1. NbSi2 [Cmcm]: PBEsol+DMFT electronic heat capacity coefficient 3.201 mJ/(mol K²); vs expt.: NbSi2 (P6222): Sommerfeld coefficient = 3.45 mJ/(mol K²) (low-temperature specific heat)
2. Y2GaAl3 [Pmm2, No. 25]: DFT (r2SCAN) E_hull 35 meV per atom, cohesive energy 4.24 eV per atom, density of states at the Fermi energy 0.38 per eV per atom, bare electronic specific heat coefficient γ 5.34 mJ/(mol K²), density 4.37 g/cm³